Crystal	Space group	System	Functional	Result
HgC4N2H4Br2	Imma, no. 74	-	r²SCAN+rVV10	stiffness matrix element C44 2.0 GPa; stiffness matrix element C55 8.1 GPa; stiffness matrix element C66 1.6 GPa
CaBi2O4	C2/m, no. 12	interstitial O, in the growth that favours it most	r²SCAN with HSE06 band edges	formation energy with the Fermi level at midgap 1.57 eV
Ta5W5Mo2	C2/m	-	r²SCAN	tantalum 5d density of states at the Fermi energy per eV per tantalum atom 0.51; tungsten 5d density of states at the Fermi energy per eV per tungsten atom 0.33; molybdenum 4d density of states at the Fermi energy per eV per molybdenum atom 0.34
CaFeP2O7	P-1, no. 2	-	r²SCAN+U	Fe 3d orbital occupancy per atom 6.2; VBM-referenced center of mass of the occupied Fe 3d partial DOS -3.28 eV; P 3p orbital occupancy per atom 1.1; VBM-referenced center of mass of the occupied P 3p partial DOS -6.99 eV; O 2p orbital occupancy per atom 5.1; VBM-referenced center of mass of the occupied O 2p partial DOS -4.63 eV
Mg2Sb	I4/mmm	-	r²SCAN	real permittivity ε′ at 633 nm 4.4; imaginary part of the dielectric function at 633 nm 23
BaBiO3	R-3	-	r²SCAN	plasma energy 0.50 eV; rms electron group velocity at EF 2.41 ×10⁵ m/s; ρλ 489 ×10⁻¹⁶ Ω m²; ħω_p,min 0.12 eV; max. plasma freq. 0.60 eV; ρλ product along the best axis 333 ×10⁻¹⁶ Ω m²
Sr3Cu3(PO4)4 (10-1)	C2/c, no. 15	SrO-terminated, with O, P, O, O, Cu, O, PO, O, O, SrCu, O, O, PO, O, Cu, O, O, P, O, SrO, SrO, O, P, O, O, Cu, O and O beneath	r²SCAN	calculated electronic band gap of the surface 0.79 eV
SrMg2N2	P-3m1, no. 164	-	r²SCAN	constant-volume specific heat (Cv, 298 K) 0.611 kJ/(kg K)